According to PET-OMAD-S (machine-learned potential), cubic RuGe in #221 has a unit-cell volume (Z = 1) of 26.91 Å³ and a volume per atom of 13.46 Å³.
At the PBE+D3(BJ) level, monoclinic Bi₄O₃S₃ in #5 shows a cell volume (20 atoms) of 415.0 Å³.
According to DFT (r2SCAN), Ba4SrO5 in I4/m has a unit-cell volume (20 atoms) of 409.3 Å³.
At the DFT-PBEsol level, orthorhombic Ru₂NaAs₂ in #62 shows a cell volume (20 atoms) of 396.8 Å³.
At the EAM (force field) level, monoclinic PdCo₄ in #12 shows a cell volume of 120.5 Å³ and a number of atoms in the cell of 10.
At the DFT (r2SCAN) level, tetragonal Al₃Co₄Ti in #139 shows a cell volume of 187.7 Å³ and a number of atoms in the cell of 16.
At the DFT (r2SCAN) level, hexagonal Be₂Cu₃Th₃Si in #189 shows a conventional cell volume of 173.9 Å³, a number of atoms in the cell of 9 and a volume per atom of 19.32 Å³.
At the r2SCAN+rVV10 level, trigonal AlZn₂AsTe₂ in #156 shows a unit-cell volume (6 atoms) of 156.9 Å³ and a volume per atom of 26.15 Å³.